Simulation summary

Within HSE06 + SOC, negative charge carriers (e⁻) in CoSbP (space group P2$_1$/c) is found to have a Seebeck coefficient α for a doping density of 1e+18/cm³ at 900 K of 89 μV/K, a Seebeck coefficient α for a doping density of 1e+19/cm³ at 900 K of 25 μV/K, a Seebeck coefficient α for a doping density of 1e+20/cm³ at 900 K of -263 μV/K and a Seebeck coefficient α for a doping density of 1e+21/cm³ at 900 K of -164 μV/K.